Computed values

a film of hexagonal tungsten mononitride (0001) on orthorhombic copper selenophosphate (010) was studied in r2SCAN+rVV10 (remark: this method failed a lab check: work of separation), where its work of separation equals 2.73 J/m².

Within GFN1-xTB (tight binding), Pb5STe2Se2 (Imm2) (+1% axial strain in the [010] direction) is found to have an energy relative to the unstrained cell of 2.267 meV/atom and a uniaxial stress, positive in tension of 2.642 GPa.

Within r2SCAN+U, Ni2CrV3(PO4)6 (P1) is found to have a mean electron mass of 21.00 electron masses.

LiCa7Mg16F48 (P2) was studied in r²SCAN (remark: the magnetic order is undecided), where its largest atomic moment equals 0.47 μB, its magnetisation equals 0.01 T and its lead of parallel spins over the best other order equals 0.0 meV per magnetic atom.